Calculated properties

crystal  space group  theory  holes' distance to the next band at their edge [eV]
Li2GaAlO4  R-3m  a calculation of effective masses (r2SCAN on HSE06's structure, without spin-orbit coupling)  0.47